Calculated properties

DFT-HSE06 predicts that interstitial Cd (Cd_i) in cubic MgCd3S4 in P-43m (remark: further charges may be stable) has a transition level above valence band (+2/0) of 2.53 eV and a transition level below conduction band (+2/0) of 0.17 eV.
DFT-r2SCAN gives BaMgIrGa2 in P4/mmm a permittivity at 633 nm (ε1) of 12 and a permittivity at 633 nm (ε2) of 12.
DFT-r2SCAN gives orthorhombic GdRhZn in Pnma (remark: metallic, and in good metals electrons carry most of the heat) a bulk over shear modulus of 3.40, a longitudinal sound speed of 3.94 km/s, a transverse sound speed of 1.81 km/s, a mean sound speed of 2.04 km/s, a Debye temperature of 228 K and a minimum lattice thermal conductivity of 0.59 W/(m K).
WC predicts that orthorhombic Sc6PtCu5 (010) in Cmmm (13.6 Å film) has a theoretical band gap of 0.00 eV.
HSE06 + SOC gives p-type transport in tetragonal AgZn2AlTe4 in I-42m a Seebeck coefficient at 900 K (doping 1e+18 per cm³) of 625 μV/K, a Seebeck coefficient at 900 K (doping 1e+19 per cm³) of 427 μV/K, a Seebeck coefficient at 900 K (doping 1e+20 per cm³) of 238 μV/K and a Seebeck coefficient at 900 K (doping 1e+21 per cm³) of 94 μV/K.
r2SCAN with HSE06 band edges predicts that a Hf-on-Na antisite (Hf_Na) in triclinic Na2HfSi2O7 in P-1 (site 2i at 0.26 0.15 0.51, in the growth that favours it most) (remark: further charges may be stable) has a formation energy with Fermi level at valence band top (charge +3) of -8.96 eV, a formation energy with Fermi level at valence band top (charge +2) of -4.71 eV, a formation energy with Fermi level at valence band top (charge +1) of 0.25 eV, a formation energy with Fermi level at valence band top (charge 0) of 5.75 eV, a formation energy with Fermi level at valence band top (charge -1) of 11.73 eV and a formation energy with Fermi level at valence band top (charge -2) of 17.56 eV.
r2SCAN+rVV10 predicts that amorphous Ge33S31Te29Se7 (remark: a learned potential made the glass) has a density of 4.154 g/cm³, a Young's modulus of 20.141 GPa, a mean coordination of 2.670, a mean bond length of 2.430 Å and a formation energy of -0.126 eV/atom.
r2SCAN+D3 gives hexagonal Mo5Ge3 in P63/mcm a net magnetic moment of 0.03 μB/atom.
DFT-r2SCAN predicts that tetragonal BaMg2V2O8 in I41/acd has an elastic constant (C11) of 158 GPa, an elastic constant (C12) of 75.9 GPa, an elastic constant (C13) of 55.5 GPa, an elastic constant (C33) of 149 GPa, an elastic constant (C44) of 62.5 GPa and an elastic constant (C66) of 53.7 GPa.
r2SCAN+rVV10 predicts that trigonal HoYGeI2 in P3m1 has a mean electron effective mass of 0.33 m_e.
DFT-r2SCAN gives orthorhombic CaCuF4 in Pnc2 an electron mass (along c) of 3.3 m_e, an electron mass (along a) of 6.3 m_e and an electron mass (along b) of 6.3 m_e.
DFT-r2SCAN gives triclinic ZnMoO4 an energy above hull of 0.0 meV/atom, a cohesive energy of 5.06 eV/atom and a density of 4.34 g/cm³. Measurements on it find a density of 4.34 g/cm³.